TlZnEr (P63/mmc) was studied in r²SCAN, where its unit cell volume (Z = 2) equals 133.2 Å³.